DFT results

Task: estimate the r2SCAN + spin-orbit coupling result for hole-type charge carriers in magnesium selenate (Pnma).
Answer: thermopower at 600 K for a doping level of 1e+18 cm⁻³ 763 μV K⁻¹, thermopower at 600 K for a doping level of 1e+19 cm⁻³ 565 μV K⁻¹, thermopower at 600 K for a doping level of 1e+20 cm⁻³ 368 μV K⁻¹ and thermopower at 600 K for a doping level of 1e+21 cm⁻³ 176 μV K⁻¹

Task: estimate the HSE06 + spin-orbit coupling result for electrons in K2WO4 (C2/m).
Answer: thermopower at 600 K for a doping level of 1e+18 cm⁻³ -520 μV K⁻¹, thermopower at 600 K for a doping level of 1e+19 cm⁻³ -324 μV K⁻¹, thermopower at 600 K for a doping level of 1e+20 cm⁻³ -146 μV K⁻¹ and thermopower at 600 K for a doping level of 1e+21 cm⁻³ -43 μV K⁻¹

Task: estimate the HSE06 + spin-orbit coupling result for hole-type charge carriers in Ge₂SeS (Pmc2₁).
Answer: thermopower at 600 K for a doping level of 1e+18 cm⁻³ 642 μV K⁻¹, thermopower at 600 K for a doping level of 1e+19 cm⁻³ 445 μV K⁻¹, thermopower at 600 K for a doping level of 1e+20 cm⁻³ 259 μV K⁻¹ and thermopower at 600 K for a doping level of 1e+21 cm⁻³ 110 μV K⁻¹

Task: estimate the HSE06 + spin-orbit coupling result for electrons in ZnSe2O5 (Pbcn).
Answer: thermopower at 600 K for a doping level of 1e+18 cm⁻³ -635 μV K⁻¹, thermopower at 600 K for a doping level of 1e+19 cm⁻³ -437 μV K⁻¹, thermopower at 600 K for a doping level of 1e+20 cm⁻³ -243 μV K⁻¹ and thermopower at 600 K for a doping level of 1e+21 cm⁻³ -79 μV K⁻¹

Q: What does r2SCAN + spin-orbit coupling give for holes in Ag3SbS4 (I-42m) (remark: The undoped crystal's own electrons and holes change the coefficient by 10 μV/K or more up to 10¹⁹ per cm³ at 600 K and up to 10¹⁹ at 900 K, and the second set's often at heavier doping and lower temperature too. Those values, of which some even have their sign reversed, hang on the gap, and on giving electrons and holes the same relaxation time. r2SCAN usually makes a gap too narrow. HSE06 gives these bands a gap of 1.16 eV)?
A: The thermopower at 600 K for a doping level of 1e+18 cm⁻³ is 218 μV K⁻¹, the thermopower at 600 K for a doping level of 1e+19 cm⁻³ is 533 μV K⁻¹, the thermopower at 600 K for a doping level of 1e+20 cm⁻³ is 348 μV K⁻¹ and the thermopower at 600 K for a doping level of 1e+21 cm⁻³ is 166 μV K⁻¹.

Q: What does r2SCAN + spin-orbit coupling give for electron carriers in GeAs2-type silicon diphosphide?
A: The thermopower at 600 K for a doping level of 1e+18 cm⁻³ is -650 μV K⁻¹, the thermopower at 600 K for a doping level of 1e+19 cm⁻³ is -453 μV K⁻¹, the thermopower at 600 K for a doping level of 1e+20 cm⁻³ is -263 μV K⁻¹ and the thermopower at 600 K for a doping level of 1e+21 cm⁻³ is -104 μV K⁻¹.

Task: estimate the r2SCAN + spin-orbit coupling result for electron carriers in Ag₂CuPS₄ (I4̄).
Answer: thermopower at 600 K for a doping level of 1e+18 cm⁻³ -403 μV K⁻¹, thermopower at 600 K for a doping level of 1e+19 cm⁻³ -215 μV K⁻¹, thermopower at 600 K for a doping level of 1e+20 cm⁻³ -90 μV K⁻¹ and thermopower at 600 K for a doping level of 1e+21 cm⁻³ -86 μV K⁻¹

Task: estimate the r2SCAN + spin-orbit coupling result for electrons in Sr6Y2Ga4O15 (C2).
Answer: thermopower at 600 K for a doping level of 1e+18 cm⁻³ -473 μV K⁻¹, thermopower at 600 K for a doping level of 1e+19 cm⁻³ -278 μV K⁻¹ and thermopower at 600 K for a doping level of 1e+20 cm⁻³ -110 μV K⁻¹